Computed values

With PBEsol, we obtain for ordered Ga0.5Al0.5Sb in P2/m, monoclinic a cell volume V of 235.2 Å³, a number of atoms in the cell of 8 and a volume per atom of 29.40 Å³.

With r2SCAN, we obtain for Hf6RuSb2 in P-62m, hexagonal a cell volume V of 188.8 Å³, a number of formula units Z of 1 and a volume per atom of 20.98 Å³.

Calculations on AgCr2InO8 in I-4, tetragonal with PET-OMAD-S (machine-learned potential) yield a cell volume V (Z = 2) of 271.0 Å³.

With r2SCAN, we obtain for BiF6Ga in R-3, rhombohedral a cell volume V (hexagonal axes, 24 atoms) of 348.7 Å³.

With MACE-MPA-0 (machine-learned potential), we obtain for Ga2MgPt4Zr in Amm2, orthorhombic a cell volume V of 270.3 Å³ and a number of formula units Z of 2.

Calculations on GaN6P3 in P1, triclinic with r2SCAN yield a cell volume V (10 atoms) of 111.8 Å³.

Calculations on Sr2GeO4 (strontium orthogermanate) in P2_1/c, monoclinic with r2SCANh yield a cell volume V (Z = 4) of 415.0 Å³.

Calculations on Ti12(PO4)N12 in I-43m with r2SCAN yield a cell volume V (Z = 2) of 582.9 Å³.

Calculations on Au2O4Sc in I4_1/a, tetragonal with r2SCAN yield a cell volume V of 333.0 Å³ and a number of atoms in the cell of 28.

Calculations on CoAs2 in Pa-3 with PBEsol yield a cell volume V (Z = 4) of 183.3 Å³ and a volume per atom of 15.28 Å³.

Calculations on B2NbNi in Pnma, orthorhombic with r2SCAN yield a cell volume V (Z = 4) of 153.0 Å³ and a volume per atom of 9.560 Å³.

Calculations on SnVTe4 in C2/m with r2SCAN+rVV10 yield a cell volume V (Z = 2) of 351.8 Å³ and a volume per atom of 29.32 Å³.

With AM05, we obtain for NiAu4 in I4/m a cell volume V of 159.0 Å³, a number of atoms in the cell of 10 and a volume per atom of 15.90 Å³.

Calculations on CoFe7 in Immm, orthorhombic with MACE-MPA-0 (machine-learned potential) yield a cell volume V (Z = 2) of 189.3 Å³.

With MACE-MPA-0 (machine-learned potential), we obtain for Ba2NiPt in R3m, rhombohedral a cell volume V (hexagonal axes) of 447.1 Å³ and a number of formula units Z of 3.

With HSE06, we obtain for AuCu2Rh in P4/mmm, tetragonal (remark: doubtful: it relaxed to a cell whose proportions differ from the given one's by over 8%) a cell volume V (Z = 1) of 54.71 Å³.

Calculations on Pd2CoNiSb8 in P-1 with r2SCAN+rVV10 yield a cell volume V of 257.1 Å³ and a number of atoms in the cell of 12.

With AM05, we obtain for D022 tantalum trialuminide a cell volume V (8 atoms) of 124.4 Å³ and a volume per atom of 15.55 Å³.

Calculations on PtSi2 in Pnnm, orthorhombic with OFR2 yield a cell volume V (Z = 2) of 95.28 Å³.

Calculations on As5La6P in C2/m, monoclinic with PET-MAD-S 1.6 (machine-learned potential) yield a cell volume V (Z = 2) of 690.8 Å³.

With PBE, we obtain for C2SiZr in P3m1, trigonal a cell volume V (8 atoms) of 107.7 Å³ and a volume per atom of 13.46 Å³.

Calculations on CSb4Zr4 in I4/mmm, tetragonal with PBEsol yield a cell volume V of 537.8 Å³ and a number of atoms in the cell of 18.

Calculations on Al8Hf2Pd in P4/mmm, tetragonal with r2SCAN yield a cell volume V of 185.8 Å³ and a number of formula units Z of 1.

With r2SCAN+D3(BJ), we obtain for AlBiCa2O6 in I4/m, tetragonal a cell volume V (Z = 2) of 232.8 Å³.